Calculated properties

* CoNi₇ (space group Fm3̄m, no. 225): WC net magnetic moment 5.85 μB per formula unit
* Mn₃Co₃AsSb₂ (space group P6̄2m, no. 189): DFT-LDA (remark: another spin order may be lower) net moment 9.45 μB per formula unit
* Rb₂BeSiO₄ (space group F4̄3m, no. 216): r²SCAN magnetic moment per formula unit 0.00 μB
* La₄Ga₃Ge (space group Pmm2, no. 25): r²SCAN (remark: the magnetic order is undecided) net moment 1.41 μB/formula unit
* TlBa₂NbO₆ (space group Amm2, no. 38): HSE magnetic moment 0.00 μB/formula unit
* plutonia (space group I4₁/amd, no. 141): r²SCAN (remark: another spin order may be lower) net moment 4.00 μB per formula unit
* Ca(VO)₂(PO₄)₂ (space group Fdd2, no. 43): r2SCAN+U (remark: the magnetic order is undecided) total magnetic moment per formula unit 2.00 μB
* Tl2RuCl2Br4 (space group C2/m): GGA-PBEsol (remark: another spin order may be lower) magnetic moment per formula unit 2.00 μB
* Cs₂WBr₄F₂ (space group C2/m, no. 12): r2SCAN+U+rVV10 magnetic moment 0.00 μB per formula unit
* FeRuIr₄ (space group P2/m, no. 10): TASK (remark: another spin order may be lower) total spin moment 3.57 μB per formula unit
* Mg7B (space group Cmcm): r²SCAN magnetic moment 0.00 μB/formula unit
* Co₂NiCu₂ (space group P3m1, no. 156): WC (remark: doubtful; another spin order may be lower) total magnetic moment per formula unit 1.11 μB
* AgRe3Se5 (space group P-1): r2SCAN+rVV10 net magnetic moment per formula unit 0.00 μB
* NaBaCaGaS₄ (space group I4̄, no. 82): r²SCAN total spin moment 0.00 μB/formula unit
* In₁₆Mo₇SeO₄₈ (space group Cmmm, no. 65): r2SCANh magnetic moment 0.00 μB/formula unit
* CeCoPH (space group P4/nmm, no. 129): r²SCAN net moment per formula unit 0.13 μB
* Fe2Ni7 (space group P-31m): r²SCAN net moment 10.73 μB/formula unit
* C49 titanium disilicide (space group Cmcm, no. 63): r²SCAN total spin moment per formula unit 0.00 μB
* Ti₂CoIn (space group F4̄3m, no. 216): WC (remark: another spin order may be lower) total magnetic moment per formula unit 2.00 μB
* PbZn₆In₈Se₂₀ (space group I4̄, no. 82): r²SCAN net magnetic moment 0.00 μB per formula unit
* La₁₀In₃Te₃ (space group P6̄2m, no. 189): r²SCAN total spin moment 1.90 μB/formula unit
* NaRuO₃ (space group P2₁/m, no. 11): DFT-LDA net moment per formula unit 0.03 μB
* MgZnCo₂F₁₀ (space group C2, no. 5): PBE0 (remark: another spin order may be lower) net moment 8.00 μB/formula unit
* trirutile LiNiFeF₆ (space group P4₂nm, no. 102): r²SCAN net magnetic moment 3.00 μB per formula unit